{"formula": "WFeIr2", "sg": "P4/mmm", "xc": "PBEsol+DMFT", "max. long-lived d moment (PM state) [μB]": 0.339, "largest equal-time local magnetic moment of any d shell [μB]": 1.813, "effective mass enhancement": 1.291}
{"formula": "CaAgP", "sg": "Pnma", "xc": "r²SCAN", "electron polaron coupling constant α": 0.329, "conduction-band polaron binding energy [meV]": 11, "electron-polaron mass m_pol [m₀]": 0.21, "Fröhlich electron-phonon coupling parameter for holes": 0.373, "Eb (hole polaron) [meV]": 12, "m* (hole polaron) [m₀]": 0.22}
{"formula": "BaAu₂GeSe₂S₂", "sg": "C2", "xc": "r²SCAN and r²SCAN+rVV10", "clamped-ion dielectric permittivity ε(∞)": 6.81, "ionic dielectric constant": 5.36, "refractive index": 2.61, "optical anisotropy Δn": 0.313, "below-bandgap Fresnel reflectance": 0.199, "electronic contribution to the polarizability [Å³ per formula unit]": 32.8}
{"formula": "Ti₆CO₂", "sg": "P-31m", "case": "O interstitial", "xc": "r²SCAN", "binding energy of a single interstitial O atom [eV]": 5.41, "ΔV on adding one O atom [Å^3]": 1.9, "change in total magnetic moment of the cell on adding one O atom [μB]": 0.00}
{"formula": "alpha-BiFeO₃", "case": "-2% biaxial strain parallel to (0001)", "xc": "PBEsol+DMFT", "max. long-lived d moment (PM state) [μB]": 4.670, "largest equal-time local magnetic moment of any d shell [μB]": 4.700}
{"formula": "Y₂VGa₆", "sg": "P-3m1", "xc": "r²SCAN", "formation energy from the elements [eV/atom]": -0.52}
{"formula": "MgCd3Te4", "sg": "Amm2", "case": "Mg vacancy", "xc": "r²SCAN+rVV10 with HSE06 band edges", "remark": "further charges may be stable", "number of unpaired electrons in the +2 charge state": 0.00, "number of unpaired electrons in the -1 charge state": 1, "number of unpaired electrons in the -2 charge state": 0.00}
{"formula": "SnV₄S₈", "sg": "F-43m", "xc": "r²SCAN+U and PBEsol+U", "piezoelectric stress coefficient e33 maximized over crystal orientation [C/m2]": 0.11, "max. longitudinal piezo coefficient d [pC/N]": 1.4, "maximum shear piezoelectric coefficient d [pC/N]": 3.4, "absolute value of the hydrostatic piezoelectric modulus dh [pC/N]": 0.3, "maximum longitudinal piezoelectric voltage coefficient g33* [mV m/N]": 12.4, "largest squared thickness coupling factor [%]": 0.1}
{"formula": "BAs(110) grown on CaS(100)", "xc": "r²SCAN+rVV10 with HSE06 band edges", "Ev(BAs) - Ev(CaS) [eV]": 1.13, "Ec(BAs) - Ec(CaS) [eV]": -0.51}
{"formula": "Na₄MnGe₂Se₆", "sg": "C2", "xc": "r²SCAN", "avg. spin mag. moment per Mn (own + induced) [μB]": 5}
{"formula": "Co₂SnGe₂", "sg": "P-3m1", "xc": "SevenNet-l3i5 (machine-learned potential)", "bulk modulus K [GPa]": 105}
{"formula": "β-Al₂TiO₅", "sg": "Cmcm", "case": "Tb at the Ti position", "xc": "r²SCAN with HSE06 band edges", "remark": "further charges may be stable", "spectral width of the emission at T = 300 K (e⁻ capture, initial q = 0) [eV]": 0.83}
{"formula": "Lu₃PO₃", "sg": "C2/m", "xc": "r²SCAN", "Lu–O nearest-neighbor distance [Å]": 2.12, "Lu–P nearest-neighbor distance [Å]": 2.90}
{"formula": "KTcBrCl6", "sg": "C2", "xc": "r²SCAN+rVV10", "n(Cl 3p) per atom summed over filled states": 5.4, "barycentre of the filled part of the Cl 3p band referenced to the valence band edge Ev [eV]": -2.37}
{"formula": "LaScMoO6", "sg": "P312", "xc": "r²SCAN", "bulk modulus K [GPa]": 137}
{"formula": "Y₇FeI₁₂", "sg": "R-3", "xc": "r²SCAN+rVV10", "in-plane electron effective mass m*ab [m₀]": 4.8, "me*[001] [m₀]": 0.90}
{"formula": "ZnBe₃Se₄", "sg": "P-4m2", "case": "temperature: 300", "xc": "r²SCAN+rVV10", "maximum directional lattice thermal conductivity at 300 K from the Boltzmann transport equation with r2SCAN [W/(m K)]": 31.60, "average lattice thermal conductivity κL at 300 K without isotope scattering (Boltzmann transport equation, r2SCAN) [W/(m K)]": 31.24, "four-phonon scattering fraction for heat-carrying modes at 300 K from the Boltzmann transport equation with r2SCAN [%]": 7.0, "r2SCAN BTE mean free path Λ50 at 50% thermal conductivity accumulation at 300 K [nm]": 122.1, "aa component of the lattice thermal conductivity tensor at 300 K (BTE with r2SCAN force constants) [W/(m K)]": 31.60, "lattice thermal cond. κ_latt ∥ b (T = 300 K, r2SCAN, Boltzmann eq.) [W/(m K)]": 31.60}
{"formula": "Ba₂VO(PO₄)₂", "sg": "C2/c", "xc": "r²SCAN+U", "single-crystal elastic constant C11 [GPa]": 126, "single-crystal elastic constant C12 [GPa]": 35.7, "single-crystal elastic constant C13 [GPa]": 35.6, "single-crystal elastic constant C22 [GPa]": 91.4, "single-crystal elastic constant C23 [GPa]": 35.7, "single-crystal elastic constant C33 [GPa]": 98.4}
{"formula": "Zr₃Pd₄Cu₂", "sg": "C2/m", "xc": "r²SCAN", "principal EFG component Vzz at the Cu site [×10²¹ V/m²]": 0.70, "EFG asymmetry (Cu)": 0.30, "magnitude of e²qQ/h at the Cu site [MHz]": 3.71, "highest nuclear quadrupole resonance frequency of copper [MHz]": 1.88}
{"formula": "PbIn₂SnCl₆", "sg": "R3", "xc": "r²SCAN+rVV10", "formation energy from the elements [eV/atom]": -1.17}
{"formula": "K₃PaBr₆", "sg": "P2₁/c", "xc": "r²SCAN+rVV10", "volume per atom [Å³/atom]": 36.1}
{"formula": "FeCo₃Ag", "sg": "Cmcm", "case": "using the FePd₃Ag cell parameters", "xc": "HISS", "density of states within about 0.2 eV of the Fermi energy [states/eV per atom]": 0.258, "spin polarization around the Fermi energy [%]": -20.99, "highest spin magnetic moment among all atomic sites [μB]": 3.472}
{"formula": "Zr₅Zn₃In", "sg": "P6₃/mcm", "xc": "r²SCAN", "Zr–Zn nearest-neighbor distance [Å]": 2.73, "first-neighbor distance r(In–In) [Å]": 2.93, "first-neighbor distance r(Zr–Zr) [Å]": 2.93}
{"formula": "Sr₄PtBO₃N", "sg": "P4/nmm", "xc": "LDA", "rigidity modulus [GPa]": 66, "modulus of elasticity [GPa]": 166}
{"formula": "Mg₂SnVO₆", "sg": "P1", "xc": "r²SCAN+U", "mean net atomic charge of Mg from Bader analysis [e]": 1.76, "mean net atomic charge of Sn from Bader analysis [e]": 2.54, "mean net atomic charge of V from Bader analysis [e]": 2.24, "mean net atomic charge of O from Bader analysis [e]": -1.38}
{"formula": "LaAu₆Zn₆", "sg": "Immm", "xc": "r²SCAN", "avg. Bader vol. (La) [Å^3]": 19.8, "avg. Bader vol. (Au) [Å^3]": 21.5, "avg. Bader vol. (Zn) [Å^3]": 12.4}
{"formula": "MgPt₅As", "sg": "P4/mmm", "xc": "r²SCAN", "Δa/a (%) per 1% ΔV/V": 0.31, "percentage change in lattice constant c for a volume change of 1%": 0.38}
{"formula": "C15H26Br2N2Zn", "sg": "P1", "xc": "r²SCAN+rVV10", "E_above_hull [meV per atom]": 91, "cohesive energy [eV/atom]": 4.35, "density ρ [g/cm^3]": 1.88}
{"formula": "CsRb(O₂)Cl", "sg": "Cm", "xc": "r²SCAN+rVV10 shifted to the HSE06 gap", "zero-frequency electronic refractive index": 1.53, "clamped-ion dielectric permittivity ε(∞)": 2.34, "optical constant n at 589 nm": 1.54, "birefringence Δn at long wavelengths": 0.090, "birefringence (λ = 589 nm)": 0.096, "direct absorption onset at α = 1 μm⁻¹ [eV]": 5.09}
{"formula": "TlCuPS₃", "sg": "P2₁/c", "case": "electron carriers", "xc": "r²SCAN + spin-orbit coupling", "maximum power factor divided by relaxation time at 300 K with a Seebeck coefficient magnitude of at least 100 μV/K [×10¹⁰ W/(m K² s)]": 3.3}
{"formula": "Sr₄SnRuO₈", "sg": "P4/mmm", "xc": "r²SCAN", "mean net atomic charge of Sr from Bader analysis [e]": 1.60, "mean net atomic charge of Sn from Bader analysis [e]": 2.59, "mean net atomic charge of Ru from Bader analysis [e]": 1.81, "mean net atomic charge of O from Bader analysis [e]": -1.35}
{"formula": "Sr₂Mg₃Pd₂", "sg": "C2/m", "xc": "r²SCAN", "single-crystal elastic constant C44 [GPa]": 27.8, "single-crystal elastic constant C55 [GPa]": 20.0, "single-crystal elastic constant C66 [GPa]": 24.9, "single-crystal elastic constant C15 [GPa]": 3.2, "single-crystal elastic constant C25 [GPa]": 1.8, "single-crystal elastic constant C35 [GPa]": 4.4}